compound, symmetry, system, method, result
Sc3Ni2In3, P-62m, -, r²SCAN, bulk modulus 93 GPa
LaPdAs, F-43m, on the lattice of LaPdSb, HSE06, theoretical band gap 0.84 eV